Computed values

LiZnAlAs₂ in Fdd2, #43 by r2SCANh → calculated E_g^dir 1.95 eV, calculated density 4.27 g cm⁻³, decomposition energy (negative if stable) 43 meV atom⁻¹
BaAu₂ in P6/mmm, #191, +1% equibiaxial strain in (101̄0), other strain components zero by LDA → density of states within about 0.2 eV of the Fermi energy 0.334 states/eV per atom, average Fermi velocity 6.114 10⁵ m/s
In₈AlGaAs₁₀ in Pm, #6 by r2SCAN+rVV10 (remark: doubtful: it includes the strain energy of another functional's geometry) → enthalpy of formation -0.37 eV per atom
GaAl₂PN₄ in I4̄2m, #121 by r²SCAN → density of states within about 0.2 eV of the Fermi energy 0.120 states/eV per atom